Calculated properties

## CdZn7S8 (P3m1)
DFT-r2SCAN results
volume of the conventional unit cell: 324.0 Å³
number of atoms in the cell: 16